Calculated properties

With r2SCAN, we obtain for Y3MoN5 [C2/m, no. 12] a crystal density of 5.39 g cm⁻³, an energy above the convex hull of competing phases of 51 meV atom⁻¹ and an atomisation energy per atom of 6.10 eV/atom. Calculations on Sc3AsSe6 [C2/c, no. 15] with r2SCAN+rVV10 yield a crystal density of 4.65 g cm⁻³, an energy above the convex hull of competing phases of 7 meV atom⁻¹ and an atomisation energy per atom of 4.70 eV/atom. Calculations on ordered Hf0.75Ti0.25O2 [Cmmm, no. 65] with r2SCAN yield a crystal density of 9.460 g cm⁻³, a ⟨d_NN⟩ of 2.137 Å, a unit cell dimension a of 7.052 Å, a b-axis lattice constant of 9.997 Å, a cell parameter along the c axis of 3.542 Å and an avg. NN distance at the Ti site (8 neighbors) of 2.126 Å. With r2SCAN, we obtain for ScCoSn [Pnma] (no spin) a crystal density of 6.85 g cm⁻³, an atomisation energy per atom of 4.41 eV/atom and a DOS at E_F of 0.304 per eV per atom. Calculations on CsRb3CaP [P4/nmm, no. 129] with r2SCAN yield a crystal density of 2.04 g cm⁻³, an energy above the convex hull of competing phases of 34 meV atom⁻¹, an atomisation energy per atom of 1.86 eV/atom and a DOS at E_F of 0.40 per eV per atom. With r2SCAN+rVV10, we obtain for LiLuW2O8 [P2/c, no. 13] a crystal density of 7.97 g cm⁻³, an energy above the convex hull of competing phases of -29 meV atom⁻¹ and an atomisation energy per atom of 6.56 eV/atom. Calculations on Sb3Te [Cmcm, no. 63] with r2SCAN+rVV10 yield a crystal density of 6.68 g cm⁻³. With a learned potential, we obtain for amorphous Si–Ta–O–N (28.5 at.% Si, 6.7 at.% Ta, 46.6 at.% O and 18.1 at.% N) a density (d) of 3.569 g cm⁻³, an atomic density of 71.33 atoms/nm³ and a mean coordination number (CN) of cations of 4.175. With r2SCAN+rVV10, we obtain for amorphous Nb6.8Hf3.9Te21.6O67.8 (remark: a learned potential made the glass) a mass per unit volume of 5.678 g cm⁻³, a tensile modulus of 54.421 GPa, a cation coordination number (mean) of 4.660, a mean bond length of 1.983 Å and a formation energy per atom (E_form) of -1.820 eV/atom. With r2SCAN, we obtain for YLu3Zr2P6 [Amm2, no. 38] a crystal density of 6.703 g cm⁻³, a ⟨d_NN⟩ of 2.693 Å, a unit cell dimension a of 5.456 Å, a b-axis lattice constant of 5.457 Å, a cell parameter along the c axis of 16.35 Å and an Y–neighbour distance averaged over the 6 closest atoms of 2.745 Å. Calculations on amorphous AgGeSiS (atomic ratio Ag:Ge:Si:S = 20:19:11:50) with r2SCAN+rVV10 (remark: a learned potential made the glass) yield a volumetric mass density of 4.13 g cm⁻³. With r2SCAN+U, we obtain for BaYNiO4 [Cmcm, no. 63] a crystal density of 6.31 g cm⁻³, an energy above the convex hull of competing phases of 36 meV atom⁻¹ and a DOS at E_F of 0.10 per eV per atom.